| crystal | space group | case | method | osmium isomer shift δIS (rel. to Ir-189 source) [mm/s] |
|---|---|---|---|---|
| OsSi3Sm | I4mm | 189Os Mössbauer parameters | r2SCAN | -0.54 |
| H2Hf2Os | I4/mmm | 189Os Mössbauer parameters | r2SCAN | -1.03 |
| B4HoOs | Pbam | 189Os Mössbauer parameters | r2SCAN | 0.12 |
| CsF6OsRb | P312 | 189Os Mössbauer parameters | r2SCAN | 1.55 |
| omeiite (OsAs2) | Pnnm | 189Os Mössbauer spectrum | r2SCAN | 0.71 |
| CsCrOsO6 | P312 | 189Os Mössbauer spectrum | r2SCAN | -2.10 |
| Ge13Os4Sm3 | Pm-3n | 189Os Mössbauer parameters | r2SCAN | 0.37 |
| BiK3O9Os2 | P-3m1 | 189Os Mössbauer parameters | r2SCAN | -0.71 |